Simulation summary

- C$_{11}$H$_{8}$BrN$_{3}$O in P$\bar{1}$: r²SCAN+rVV10 energy above hull 291 meV/atom, cohesive energy 5.14 eV/atom, density 1.85 g/cm³
- H$_{6}$K$_{2}$PtS$_{6}$ in P$\bar{3}$: r²SCAN+rVV10 energy above hull 9 meV/atom, cohesive energy 3.21 eV/atom, density 2.84 g/cm³, formation energy with spin-orbit coupling -0.519 eV/atom
- (NH$_{4}$)$_{2}$Co(H$_{2}$P$_{2}$O$_{7}$)$_{2}$·2H$_{2}$O in P$\bar{1}$: r²SCAN+U+rVV10 energy above hull 1 meV/atom, density 2.26 g/cm³
- Ca4SnS5 in I4/mmm: r²SCAN energy above hull 28 meV/atom, cohesive energy 4.68 eV/atom, density 3.11 g/cm³, formation energy with spin-orbit coupling -2.036 eV/atom